Simulation summary

- ThCo2GeC [Cmcm, orthorhombic]: r2SCAN meta-GGA unit cell volume (20 atoms) 292.8 Å³, volume per atom 14.64 Å³